Computed values

crystal & symmetry & theory & remark & density [g/cm³] \\
\hline
Fe$_{75.8}$B$_{22}$Nb$_2$Ag$_{0.2}$ amorphous alloy & - & r2SCAN meta-GGA & a learned potential made the glass & 7.36 \\
Rb5AuAs2 & #194 & r²SCAN+rVV10 & elastically unstable & 4.29 \\